| Crystal | Space group | Theory | Width of hyperbolic range [eV] | Mean interband ε2 from 800 to 2500 nm |
|---|---|---|---|---|
| La2PtCuSi4 | Amm2 | DFT (r2SCAN) | 0.00 | 38 |
| rhombohedral Mg2Pd2In | R-3m | DFT (r2SCAN) | 0.00 | 13 |
| orthorhombic Ca6RhPt | Amm2 | r2SCAN+rVV10 | 0.00 | 31 |
| monoclinic Mg2Ag3Ga8 | C2/m | DFT (r2SCAN) | 0.00 | 70 |
| tetragonal Ti2Pd9Al | P4/mmm | DFT (r2SCAN) | 0.00 | 34 |
| tetragonal CuGa3 | P4/mmm | DFT (r2SCAN) | 0.00 | 69 |
| tetragonal La2IrPt3Al4 | P-4m2 | DFT (r2SCAN) | 0.00 | 38 |
| hexagonal Nb2Fe3Ni | P6_3/mmc | DFT (r2SCAN) | 0.00 | 68 |
| tetragonal La2Ta2O5Se2 | I4/mmm | DFT (r2SCAN) | 0.43 | 7.6 |
| monoclinic YPd4Sn3 | Pm | DFT (r2SCAN) | 0.00 | 44 |
| monoclinic CaPt2Al3 | C2/m | DFT (r2SCAN) | 0.00 | 52 |
| trigonal TiTeS | P3m1 | r2SCAN+rVV10 | 0.00 | 23 |
| Hf2TiGa | P4/mmm | DFT (r2SCAN) | 0.00 | 51 |
| CaAg6Ga6 | Immm | DFT (r2SCAN) | 0.00 | 65 |
| hexagonal ScAgAl | P-6m2 | DFT (r2SCAN) | 0.08 | 22 |
| tetragonal Pd3InAl2 | P4/mmm | DFT (r2SCAN) | 0.00 | 10 |
| tetragonal CaNi4Sn2 | I4/mcm | DFT (r2SCAN) | 0.00 | 32 |
| tetragonal ordered CuIn0.5Ga1.5 | P-4m2 | DFT (r2SCAN) | 0.00 | 27 |
| hexagonal Ta4GeC2As | P-6m2 | DFT (r2SCAN) | 0.00 | 33 |
| tetragonal La2AgZn3In4 | P-4m2 | DFT (r2SCAN) | 0.00 | 31 |
| orthorhombic CaMg5Pd2 | Immm | DFT (r2SCAN) | 0.00 | 39 |
| YNiGa3Al | Cmcm | DFT (r2SCAN) | 0.00 | 43 |
| orthorhombic Sr2In3 | Cmce | DFT (r2SCAN) | 0.00 | 34 |
| LaCu2Ag | Cmcm | DFT (r2SCAN) | 0.00 | 46 |
| hexagonal Hf4C2BiSe | P-6m2 | DFT (r2SCAN) | 0.00 | 30 |
| orthorhombic LaZn2Al4 | Cmmm | DFT (r2SCAN) | 0.00 | 56 |
| orthorhombic BaIr2Ga3 | Cmcm | DFT (r2SCAN) | 0.00 | 39 |
| orthorhombic La5NiGa2 | Pbam | DFT (r2SCAN) | 0.00 | 46 |
| orthorhombic Pd5Al2Si | Pbam | DFT (r2SCAN) | 0.00 | 45 |
| monoclinic ordered Ni2Ga0.5Al0.5 | C2/m | DFT (r2SCAN) | 0.00 | 31 |
| SrAu2In5 | Immm | DFT (r2SCAN) | 0.00 | 52 |
| SrNi2Ge | P63/mmc | DFT (r2SCAN) | 0.88 | 7.4 |